First-principles data

Task: estimate the DFT (PBEsol) result for rhombohedral AgCo [R-3m, no. 166] (remark: another spin order may be lower).
Answer: magnetic moment per formula unit 1.68 μB

Task: estimate the DFT (LDA) result for tetragonal SScTi [P4/nmm, no. 129].
Answer: magnetic moment per formula unit 0.00 μB

Q: What does DFT (r2SCAN) give for Cu16Fe7PdSn8Se32 [I-42m] (remark: the magnetic order is undecided)?
A: The magnetic moment per formula unit is 9.99 μB.

Task: estimate the r²SCAN+rVV10 result for tetragonal Cs2Ge4Pt3 [I4/mmm, no. 139].
Answer: magnetic moment per formula unit 0.00 μB

Task: estimate the AM05 result for HfFeNi6 [P4/mmm] (remark: another spin order may be lower).
Answer: magnetic moment per formula unit 4.57 μB

Task: estimate the r²SCAN+rVV10 result for Tl2CdSiS4 [I-42m].
Answer: magnetic moment per formula unit 0.00 μB

Q: What does DFT (r2SCAN) give for quaternary Heusler AlCoFeTa?
A: The magnetic moment per formula unit is 0.00 μB.

Task: estimate the DFT (r2SCAN) result for Mn8Ru3Pd [P4/mmm] (remark: doubtful: it relaxed to a cell whose proportions differ from the given one's by over 8%; another spin order may be lower).
Answer: magnetic moment per formula unit 27.35 μB

Task: estimate the DFT (PBE) result for scheelite-type RbTcO4 [I41/a].
Answer: magnetic moment per formula unit 0.00 μB

Q: What does DFT (r2SCAN) give for trigonal K3O8TmV2 [P-3m1, no. 164] (remark: 4f moments left out)?
A: The magnetic moment per formula unit is 0.00 μB.

Q: What does rev-vdW-DF2 give for trigonal NbS2Se2V [P3m1, no. 156] (remark: another spin order may be lower)?
A: The magnetic moment per formula unit is 0.77 μB.

Q: What does r²SCAN+U give for hexagonal F5RbTi [P63/m, no. 176]?
A: The magnetic moment per formula unit is 0.00 μB.

Task: estimate the DFT (r2SCAN) result for LiDy4Se5 [I4/m] (remark: 4f moments left out).
Answer: magnetic moment per formula unit 0.00 μB

Task: estimate the r²SCAN+rVV10 result for LaAuSe [P63/mmc].
Answer: magnetic moment per formula unit 0.00 μB

Q: What does DFT (PBE) give for orthorhombic Cd2I6Pd [F222, no. 22]?
A: The magnetic moment per formula unit is 0.00 μB.

Task: estimate the DFT (r2SCAN) result for orthorhombic IrPZr [Pnma, no. 62].
Answer: magnetic moment per formula unit 0.00 μB